DFT results

According to r2SCAN+rVV10, a Fm$\bar{3}$m Cu(100)/I4$_{1}$/a CaZnF$_{4}$(001) junction has a shortest distance across the interface of 2.18 Å and an interface dipole (ID) of 0.45 eV.

At the r2SCAN+rVV10 level, a Fm$\bar{3}$m Pd(100)/Fm$\bar{3}$m LiF(100) junction shows a shortest distance across the interface of 2.57 Å and an interface dipole (ID) of 1.40 eV.

According to r2SCAN+rVV10, Pn-3m Cu2O(110) on F-43m ZnTe(110) has a shortest distance across the interface of 1.98 Å and an interface dipole (ID) of -0.265 eV.

At the r2SCAN+rVV10 level, an I4$_{1}$md NbAs(001)/I4$_{1}$md TaAs(001) junction, fit 2 shows a shortest distance across the interface of 2.79 Å.

According to r2SCAN+rVV10, a Fm$\bar{3}$m Ir(111)/P3$_{1}$21 AlAsO$_{4}$(0001) junction has a shortest distance across the interface of 2.09 Å and an interface dipole (ID) of 0.966 eV.

At the r2SCAN+rVV10 level, P63/mmc La(0001) on R-3c Ba3W2O9(11-23) shows a shortest distance across the interface of 2.32 Å and an interface dipole (ID) of 0.466 eV.

At the r2SCAN+rVV10 level, a P6$_{3}$/mmc AuSn(10$\bar{1}$1)/F$\bar{4}$3m InP(110) junction shows a shortest distance across the interface of 2.56 Å and an interface dipole (ID) of -0.28 eV.

According to r2SCAN+rVV10, a P6/mmm HfB$_{2}$(10$\bar{1}$1)/Fd$\bar{3}$m MgRh$_{2}$O$_{4}$(110) junction has a shortest distance across the interface of 1.40 Å and an interface dipole (ID) of -0.0257 eV.

At the r2SCAN+rVV10 level, a P4$_{2}$/mnm RuO$_{2}$(110)/Imma Zn$_{2}$SnO$_{4}$(001) [spinel (100)] junction shows a shortest distance across the interface of 1.93 Å.

At the r2SCAN+rVV10 level, an Im$\bar{3}$m Nb(110)/Fm$\bar{3}$m CaF$_{2}$(111) junction shows a shortest distance across the interface of 2.29 Å and an interface dipole (ID) of 1.75 eV.

According to r2SCAN+rVV10, K2PtCl4(100) [P4/mmm] with a Mg(10-10) [P63/mmc] overlayer has a shortest distance across the interface of 2.59 Å and an interface dipole (ID) of 1.24 eV.

According to r2SCAN+rVV10, a Cmcm ScSi(111)/P$\bar{1}$ In$_{4}$Sn$_{3}$O$_{12}$(01$\bar{1}$) junction has a shortest distance across the interface of 1.75 Å and an interface dipole (ID) of -0.42 eV.